We ran r²SCAN+rVV10 on cubic SrF2(111)/1L-MoTe2 (remark: an idealized interface; this method failed its lab check) and found that its inverse interface capacitance (electronic response only) is 9.5 m²/F and its EOT adder in the frozen-ion approximation is 3.3 Å.

We ran r²SCAN+rVV10 on Aea2 Si2CN4(100) on P63/mmc Ti(0001), which rearranged (remark: an idealized interface; this method failed its lab check) and found that its inverse interface capacitance (electronic response only) is -4.6 m²/F and its EOT adder in the frozen-ion approximation is -1.6 Å.